Computed values

When AlNaTe2 [I-42d] (wavelength: 1550) is calculated with crystal optics for second-harmonic generation (r2SCAN's bands, shifted to HSE06's gap), the 1550 nm birefringence is 0.003.